Computed values

With PBEsol+DMFT, we obtain for Fe8GaP4 [I4/m, tetragonal] an electronic heat capacity coefficient γ of 79.81 mJ/(mol K²).
With PBEsol+DMFT, we obtain for ScRh4In3 [R-3m, rhombohedral] an electronic heat capacity coefficient γ of 10.136 mJ/(mol K²).